| compound | space group | system | observed | method | remark | result |
|---|---|---|---|---|---|---|
| Cs3Mg2H7 | I4/mmm | - | - | r2SCAN meta-GGA | - | mass loss as H2 in the first decomposition step 0.13 % |
| NdMgCu4 | F-43m | (111) surface | - | r2SCAN meta-GGA | - | γ_surf 1.30 J/m^2 |
| Co2Rh2IrPt2 | C2/m | - | - | r2SCAN meta-GGA | - | density of electronic states at εF 1.08 per eV per atom |
| PrAu2In4 | Pnma | - | - | r2SCAN meta-GGA | - | Fermi-level density of states g(EF) in the presence of SOC 0.28 per eV per atom |
| ZrVNiSi3 | Amm2 | - | - | MACE-MPA-0 (machine-learned potential) | without LO-TO splitting | highest Γ-point phonon frequency 323 cm^-1 |
| C4H12CoN2O6S2 | P2_1/c | - | - | r²SCAN+rVV10 shifted to the HSE06 gap | - | long-wavelength index of refraction 1.59; optical dielectric constant 2.52; refractive index at 589 nm 1.60; Δn (long-wavelength limit) 0.023; birefringence at 589 nm 0.023; reciprocal dispersive power 88 |
| wurtzite magnesium selenide | - | (11-20) biaxial strain, ε = +0.75% | - | DFT (PBEsol) | - | static k value 7.4 |
| Sr2Ag | C2/m | - | - | r2SCAN meta-GGA | - | bare conduction-electron plasma energy Ep 3.27 eV; smallest principal Drude plasma energy ħω_p 2.87 eV; position of the lowest plasmon resonance 4.23 eV; width Δ(ħω) of the transparency band above the plasmon 0.00 eV; −Re(ε)/Im(ε) at a wavelength of 633 nm 1.2; αs (opaque sample) 31 % |
| WNi2Rh3 | Cmmm | - | - | r2SCAN meta-GGA | - | density of electronic states at εF 0.78 per eV per atom |
| I222 Ag2BaSnSe4(010)/F-43m InP(111)B interface | - | - | - | r²SCAN+rVV10 | - | W_sep 1.15 J/m^2; closest atomic contact across the interface 2.27 Å; interface dipole barrier -0.122 eV |
| GdGaAl3 | I4mm | - | - | r2SCAN meta-GGA | without LO-TO splitting | highest Γ-point phonon frequency 374 cm^-1 |
| AlGaS2Te | Pmm2 | +3% [100]/[001] shear strain | - | DFT (PBEsol) | doubtful | hole effective mass (harmonic mean over directions) 1.720 m₀ |
| CaSi7N10 | Pc | - | - | r2SCAN meta-GGA | - | average Bader charge of Ca 1.62 e; average Bader charge of Si 3.20 e; average Bader charge of N -2.40 e |
| KCoO2 | I-42d | - | - | r²SCAN+U and HSE06 | - | optical dielectric constant 4.41; ionic contribution to the dielectric constant 19.0; refraction index 2.10; birefringence magnitude 0.070; reflectivity below the band gap 0.126; clamped-ion polarisability 7.51 Å³ per formula unit |
| K3Sr3AlP4 | P6_3mc | - | - | r²SCAN+rVV10 | - | average volume of potassium atoms by Bader partitioning 23.3 Å3; average volume of strontium atoms by Bader partitioning 21.0 Å3; average volume of aluminum atoms by Bader partitioning 6.6 Å3; average volume of phosphorus atoms by Bader partitioning 42.8 Å3 |
| baddeleyite-type hafnium oxide | - | complex formed by an Al-on-Hf substitution and a F interstitial (Al_{Hf}–F_{i}) | - | HSE06 hybrid DFT | Al_Hf–F_i(0) can rearrange into a lower defect; Al_Hf–F_i can rearrange into a lower defect | total magnetization for charge state q = 0 0 Bohr magnetons |
| SrCoWO6 | C2 | - | - | r²SCAN+U | - | Co spin moment magnitude (with SOC) 0.97 Bohr magnetons |
| beta-bismuth niobate | - | Zn-on-Bi substitution (Zn_{Bi}) | - | the study of a defect (r²SCAN, against HSE06's band edges) | - | ΔEf of the defect at midgap under optimal growth conditions for its formation 0.64 eV |
| VMn11Ga2Al2 | R-3m | - | - | r2SCAN meta-GGA | - | average volume of vanadium atoms by Bader partitioning 12.6 Å3; average volume of manganese atoms by Bader partitioning 14.3 Å3; average volume of gallium atoms by Bader partitioning 17.1 Å3; average volume of aluminum atoms by Bader partitioning 13.7 Å3 |
| YSeF | Cmcm | - | - | r2SCAN meta-GGA | - | E_hull 12 meV/atom; cohesive energy per atom 5.71 eV per atom; crystal density 4.72 g/cc |
| ZnBeS2 | Pna2_1 | conduction-band electrons | - | r²SCAN with spin–orbit coupling | - | maximum PF/τ at 300 K 28 ×10¹⁰ W/(m K² s); maximum PF/τ at 600 K 66 ×10¹⁰ W/(m K² s); maximum PF/τ at 900 K 99 ×10¹⁰ W/(m K² s) |
| RbKAgCl3 | P2_1/m | - | - | r²SCAN+rVV10 | - | EFG Vzz (Rb) 2.94 ×10²¹ V/m²; EFG asymmetry parameter η at the Rb site 0.37; magnitude of CQ(Rb) 9.49 MHz; highest-frequency Rb NQR line 4.85 MHz; EFG Vzz (K) 0.43 ×10²¹ V/m²; EFG asymmetry parameter η at the K site 0.98 |
| SbAsS3 | Pnma | - | SbAsS3 (amorphous): optical gap = 1.87 eV (film, 298 K, indirect allowed Tauc fit, after 532 nm laser illumination, optical transmission) | HSE06 hybrid DFT | - | computed minimum direct energy gap 2.02 eV; computed Eg^SOC 1.87 eV; computed minimum direct band gap with spin-orbit coupling 1.98 eV |
| Sr3LaAu4 | Im-3m | - | - | r2SCAN meta-GGA | - | imaginary part of the interband dielectric function at 3 eV 4.7; imaginary part of the interband dielectric function at 5 eV 5.6 |